Computed values

Within strained cells' levels (r2SCAN, without spin-orbit coupling), sulvanite-type copper vanadium telluride (P-43m) is found to have a holes' deformation potential of 1.1 eV.

Ba2InO3I (P4/nmm) (temperature: 600, bands: hse06, carriers: holes, doping: 19) was studied in strained cells' levels (r2SCAN, without spin-orbit coupling), where its holes' deformation potential equals 2.5 eV.

rhombohedral perovskite BiAlO3 was studied in strained cells' levels (r2SCAN, without spin-orbit coupling), where its holes' deformation potential equals 1.4 eV.